DFT results

formula; symmetry; system; functional; result
Ta3Nb7; C2/m, No. 12; under biaxial strain of +1% in the (010) plane, other dimensions fixed; HSE06 hybrid DFT; calculated band gap 0.0 eV
Ti3Si2; P4/mbm; -; optB86b-vdW; formation energy from the elements -0.8 eV per atom